DFT results

The (110) surface of SrSnP (P4/nmm) (ending in SrSnP over SrSnP) was studied in r2SCAN+rVV10, where its surface energy σ equals 0.5 J m⁻². The (20-21) surface of ZrTaC2 (P63/mmc) was studied in r2SCAN meta-GGA, where its surface energy σ equals 2.5 J m⁻². The (010) surface of CuBiO2 (C2/m) (9.0 Å film) was studied in HSE06 hybrid DFT, where its surface energy σ equals 0.4 J m⁻². Within r2SCAN+rVV10, the (010) surface plane of KMoSbO<sub>5</sub> (P2<sub>1</sub>/c) is found to have a surface energy σ of 0.5 J m⁻². The (110) surface of CuAlTeSe (Cc) was studied in r2SCAN+rVV10, where its surface energy σ equals 0.6 J m⁻². Within r2SCAN meta-GGA, the (10-10) surface plane of Co<sub>2</sub>Al<sub>2</sub>Si (P-3m1) (NSP calculation) is found to have a surface energy σ of 2.2 J m⁻². Within r2SCAN meta-GGA, the (113) surface plane of LaAgSb<sub>2</sub> (P4/nmm) is found to have a surface energy σ of 0.8 J m⁻². Within r2SCAN meta-GGA, the (111) surface plane of Ce<sub>5</sub>Zr<sub>3</sub>O<sub>16</sub> (C222) is found to have a surface energy σ of 1.1 J m⁻². Within r2SCAN+rVV10, the (001) surface plane of Ac<sub>5</sub>AgS<sub>4</sub> (P4/mmm) is found to have a surface energy σ of 0.7 J m⁻². The (331) surface of VFeSb (F-43m) was studied in r2SCAN meta-GGA, where its surface energy σ equals 1.6 J m⁻². Within r2SCAN+rVV10, the (001) surface of La6Ir2TeSe3 (C2/m) (ending in half a plane of Te over La) is found to have a surface energy σ of 1.0 J m⁻². The (110) surface plane of YPt<sub>2</sub>Si (Pnma) was studied in r2SCAN meta-GGA, where its surface energy σ equals 1.5 J m⁻². Within PET-OMAD-S (machine-learned potential), the (100) surface plane of Y<sub>3</sub>Cu<sub>2</sub> (Cmmm) (t<sub>film</sub> = 6.6 Å) is found to have a surface energy σ of 1.1 J m⁻². The (001) surface of LiSrCuGeSe4 (I-4) was studied in r2SCAN+rVV10, where its surface energy σ equals 0.5 J m⁻². Within r2SCAN meta-GGA, the (103) surface plane of Ba<sub>3</sub>Au<sub>4</sub>Sn<sub>4</sub> (Immm) is found to have a surface energy σ of 0.6 J m⁻². The (010) surface plane of Li<sub>2</sub>Ba<sub>2</sub>ThS<sub>5</sub> (C2/m) (t<sub>film</sub> = 8.4 Å) was studied in r2SCAN meta-GGA, where its surface energy σ equals 0.8 J m⁻².